First-principles data

Task: estimate the r2SCAN (on a learned potential's structures, which DFT didn't relax again where its forces were small, with any size correction from that potential's own relaxations) result for Al2Si2O7 (#15).
Answer: Em (H_i, 3D) 1.05 eV